Formula, Space group, Method, Result
Rb2KAg3Bi2, R-3m, r²SCAN+rVV10, hull distance 29 meV/atom; cohesive energy 2.44 eV per atom; theoretical density 5.95 g/cm^3; formation enthalpy with spin-orbit coupling -0.276 eV per atom
ZrTaC2, R-3m, r2SCAN, DOS(EF) (with SOC) 0.27 per eV per atom; cohesive energy Ec including the spin-orbit interaction 7.98 eV per atom